Computed values

VNi<sub>7</sub> (space group Fm-3m) / HSE06 / average DOS within approximately ±0.2 eV of the Fermi level: 0.479 states/eV per atom / DOS spin polarization near E<sub>F</sub>: 8.47 % / largest on-site spin moment: 1.747 μ_B
VPtB (space group Cmcm), (001) face, 4.4 Å film / r2SCAN+SOC / average DOS within approximately ±0.2 eV of the Fermi level: 0.812 states/eV per atom